DFT results

* BaMnS3 (P63/mmc): r²SCAN shifted to the HSE06 gap theoretical absorption threshold measured from the band-gap energy 0.61 eV, direct absorption onset at α = 10 μm⁻¹ 1.72 eV, direct absorption coefficient at 589 nm 17 per μm, photovoltaic efficiency limit of a 0.5 μm film from direct optical transitions 13.4 %
* BaSrTe2 (P4/mmm): r²SCAN+rVV10 shifted to the HSE06 gap theoretical absorption threshold measured from the band-gap energy 0.38 eV, direct absorption onset at α = 10 μm⁻¹ 3.06 eV, direct absorption coefficient at 589 nm 0.00 per μm, photovoltaic efficiency limit of a 0.5 μm film from direct optical transitions 8.5 %
* monoclinic Rb2K3AtO6 (No. 12): r²SCAN shifted to the HSE06 gap theoretical absorption threshold measured from the band-gap energy 0.50 eV, direct absorption onset at α = 10 μm⁻¹ 3.63 eV, direct absorption coefficient at 589 nm 0.00 per μm, photovoltaic efficiency limit of a 0.5 μm film from direct optical transitions 3.5 %
* Na2RuO3 (C2/m): r²SCAN shifted to the HSE06 gap theoretical absorption threshold measured from the band-gap energy 0.07 eV, direct absorption onset at α = 10 μm⁻¹ 2.21 eV, direct absorption coefficient at 589 nm 0.00 per μm, photovoltaic efficiency limit of a 0.5 μm film from direct optical transitions 17.8 %